According to r²SCAN, Ag2CdZn3Ga2S8 in P1 has a vib. entropy (50 K) of 75 J/(mol K), a vib. entropy (100 K) of 190 J/(mol K), a vib. entropy (200 K) of 382 J/(mol K), a vib. entropy (298 K) of 522 J/(mol K), a vib. entropy (600 K) of 786 J/(mol K) and a vib. entropy (1000 K) of 987 J/(mol K). According to r²SCAN, YIrB4 in Cmmm has an energy above the convex hull of 49 meV/atom, a cohesive energy Ec of 6.66 eV per atom, a density of states at the Fermi energy of 0.18 per eV per atom, a Sommerfeld parameter γ from the bare DOS at EF of 2.52 mJ/(mol K²), a volumetric mass density of 8.75 g/cm3 and a formation energy with SOC of -0.652 eV per atom. At the r²SCAN level, Co2Hf2Zr in #127 shows an energy above the convex hull of 181 meV/atom, a cohesive energy Ec of 5.72 eV per atom, a density of states at the Fermi energy of 1.09 per eV per atom, a Sommerfeld parameter γ from the bare DOS at EF of 12.85 mJ/(mol K²), a volumetric mass density of 10.88 g/cm3 and a formation energy with SOC of -0.158 eV per atom. According to r²SCAN, InPt5 in #65 has an energy above the convex hull of 4 meV/atom, a cohesive energy Ec of 5.42 eV per atom, a density of states at the Fermi energy of 0.97 per eV per atom, a Sommerfeld parameter γ from the bare DOS at EF of 13.68 mJ/(mol K²), a volumetric mass density of 19 g/cm3 and a formation energy with SOC of -0.259 eV per atom. At the r²SCAN level, Y6BiP3S2 in C2/m shows an energy above the convex hull of 61 meV/atom, a cohesive energy Ec of 5.47 eV per atom, a density of states at the Fermi energy of 0.29 per eV per atom, a Sommerfeld parameter γ from the bare DOS at EF of 8.2 mJ/(mol K²), a volumetric mass density of 5.24 g/cm3 and a formation energy with SOC of -1.879 eV per atom. At the r²SCAN level, YPt9Sn2 in P4/mmm shows an energy above the convex hull of 2 meV/atom, a cohesive energy Ec of 5.76 eV per atom, a density of states at the Fermi energy of 0.47 per eV per atom, a Sommerfeld parameter γ from the bare DOS at EF of 13.3 mJ/(mol K²), a volumetric mass density of 17.36 g/cm3 and a formation energy with SOC of -0.570 eV per atom. At the r²SCAN level, melt-quenched amorphous Fe0.74Si0.14Zr0.12 (remark: a learned potential made the glass) shows a vibrational entropy S_vib at room temperature of 3.46 k_B per atom and a phonon zero-point energy of 38.5 meV/atom. At the r2SCAN+rVV10 level, MgAuBi in F-43m shows an energy above the convex hull of 62 meV/atom, a cohesive energy Ec of 3.05 eV per atom, a density of states at the Fermi energy of 0.19 per eV per atom, a Sommerfeld parameter γ from the bare DOS at EF of 1.35 mJ/(mol K²), a volumetric mass density of 9.87 g/cm3 and a formation energy with SOC of -0.323 eV per atom. According to r²SCAN, CuNi4Rh4 in #139 has an energy above the convex hull of 35 meV/atom, a cohesive energy Ec of 4.89 eV per atom, a density of states at the Fermi energy of 1.00 per eV per atom, a Sommerfeld parameter γ from the bare DOS at EF of 21.15 mJ/(mol K²) and a volumetric mass density of 10.62 g/cm3. According to PBEsol+DMFT, PdSbTi6 in #200 has an electronic specific-heat coefficient γ of 19.856 mJ/(mol K²). According to PBEsol+DMFT, a (10-10)-oriented film of In2Rh2Sn (approximately 8 Å thick, indexed in the ordered unit cell, with Pb on the outermost In sites) has an electronic specific-heat coefficient γ of 6.280 mJ/(mol K²). At the r²SCAN level, InZnZr6 in #200 shows an energy above the convex hull of 28 meV/atom, a cohesive energy Ec of 4.95 eV per atom, a density of states at the Fermi energy of 0.38 per eV per atom, a Sommerfeld parameter γ from the bare DOS at EF of 7.12 mJ/(mol K²) and a volumetric mass density of 6.99 g/cm3. At the PBEsol+DMFT level, Al2CuTi2 in #107 shows an electronic specific-heat coefficient γ of 10.685 mJ/(mol K²). At the PBEsol+DMFT level, CoFe3Sn8 in #89 shows an electronic specific-heat coefficient γ of 158.6 mJ/(mol K²). At the r²SCAN level, Au8Al3 with 16 of 32 Au atoms replaced by Ag and 4 of 12 Al atoms by In (remark: it fails the test of stability) shows a volume change on formation from the elements of -2.58 %, a formation enthalpy ΔHf of -0.200 eV/atom and a reaction energy for formation from competing phases of 0.0094 eV/atom. According to r²SCAN, NiSn with Pt on 1 of 10 Ni sites has a volume change on formation from the elements of -9.94 %, a formation enthalpy ΔHf of -0.312 eV/atom and a reaction energy for formation from competing phases of 0.00070 eV/atom. According to PBEsol+DMFT, CoNi4 in #87 (under +4.5% shear between [110] and [001]) has an electronic specific-heat coefficient γ of 127.75 mJ/(mol K²). According to r²SCAN, Ba2Ta6O15(SeO3)2 in C2/m has a heat capacity at 50 K and constant volume of 124 J/(mol K), a heat capacity at 100 K and constant volume of 285 J/(mol K), a heat capacity at 200 K and constant volume of 487 J/(mol K), a heat capacity at 298 K and constant volume of 592 J/(mol K), a heat capacity at 600 K and constant volume of 713 J/(mol K) and a heat capacity at 1000 K and constant volume of 750 J/(mol K). At the r²SCAN level, FeS4Zr2 in #8 shows a vib. entropy (50 K) of 12.6 J/(mol K), a vib. entropy (100 K) of 50.4 J/(mol K), a vib. entropy (200 K) of 128.1 J/(mol K), a vib. entropy (298 K) of 186.9 J/(mol K), a vib. entropy (600 K) of 301.7 J/(mol K) and a vib. entropy (1000 K) of 389.2 J/(mol K). At the r2SCAN+rVV10 level, NiTaTe2 in #156 shows an energy above the convex hull of 51 meV/atom, a cohesive energy Ec of 4.93 eV per atom, a density of states at the Fermi energy of 0.50 per eV per atom, a Sommerfeld parameter γ from the bare DOS at EF of 4.72 mJ/(mol K²), a volumetric mass density of 8.59 g/cm3 and a formation energy with SOC of -0.357 eV per atom. At the PBEsol+DMFT level, Co5Ge in P-3m1 (at 5 GPa) shows an electronic specific-heat coefficient γ of 153.18 mJ/(mol K²). At the r²SCAN level, LaFeZr2N4 in Cmcm shows an energy above the convex hull of 52 meV/atom, a cohesive energy Ec of 6.38 eV per atom, a density of states at the Fermi energy of 0.41 per eV per atom, a Sommerfeld parameter γ from the bare DOS at EF of 7.76 mJ/(mol K²) and a volumetric mass density of 6.97 g/cm3. According to PBEsol+DMFT, Co6TaTi in #25 has an electronic specific-heat coefficient γ of 65.752 mJ/(mol K²). At the r²SCAN level, Y3US6 in P21/m shows an energy above the convex hull of 0.0 meV/atom, a cohesive energy Ec of 5.85 eV per atom, a density of states at the Fermi energy of 0.05 per eV per atom, a Sommerfeld parameter γ from the bare DOS at EF of 1.3 mJ/(mol K²), a volumetric mass density of 4.91 g/cm3 and a formation energy with SOC of -2.283 eV per atom. At the r²SCAN level, AuLa3Mg3Pd2 in #189 shows an energy above the convex hull of 0.0 meV/atom, a cohesive energy Ec of 3.85 eV per atom, a density of states at the Fermi energy of 0.67 per eV per atom, a Sommerfeld parameter γ from the bare DOS at EF of 14.22 mJ/(mol K²), a volumetric mass density of 6.80 g/cm3 and a formation energy with SOC of -0.684 eV per atom. At the r²SCAN level, BaSc4Zn5 in #123 shows an energy above the convex hull of 55 meV/atom, a cohesive energy Ec of 2.86 eV per atom, a density of states at the Fermi energy of 0.70 per eV per atom, a Sommerfeld parameter γ from the bare DOS at EF of 16.5 mJ/(mol K²) and a volumetric mass density of 5.19 g/cm3. At the r2SCAN+rVV10 level, Ba2LaS3 in #164 shows an energy above the convex hull of 29 meV/atom, a cohesive energy Ec of 5.41 eV per atom, a density of states at the Fermi energy of 0.29 per eV per atom, a Sommerfeld parameter γ from the bare DOS at EF of 4.08 mJ/(mol K²) and a volumetric mass density of 4.77 g/cm3. According to r²SCAN, B4Co4Y in #137 has a vib. entropy (50 K) of 6.3 J/(mol K), a vib. entropy (100 K) of 34.2 J/(mol K), a vib. entropy (200 K) of 105.3 J/(mol K), a vib. entropy (298 K) of 167.4 J/(mol K), a vib. entropy (600 K) of 303.3 J/(mol K) and a vib. entropy (1000 K) of 412.2 J/(mol K). According to r²SCAN, Cu13Pd2 in #2 has an energy above the convex hull of 13 meV/atom, a cohesive energy Ec of 3.96 eV per atom, a density of states at the Fermi energy of 0.32 per eV per atom, a Sommerfeld parameter γ from the bare DOS at EF of 11.4 mJ/(mol K²) and a volumetric mass density of 9.62 g/cm3. At the r²SCAN level, HfIrPtZn in I-4m2 shows an energy above the convex hull of 0.0 meV/atom, a cohesive energy Ec of 6.06 eV per atom, a density of states at the Fermi energy of 0.26 per eV per atom, a Sommerfeld parameter γ from the bare DOS at EF of 2.48 mJ/(mol K²), a volumetric mass density of 16.73 g/cm3 and a formation energy with SOC of -0.887 eV per atom. At the PBEsol+DMFT level, CN5Nb6 in #38 shows an electronic specific-heat coefficient γ of 4.84 mJ/(mol K²). According to PBEsol+DMFT, PtRu in R-3m has an electronic specific-heat coefficient γ of 8.752 mJ/(mol K²).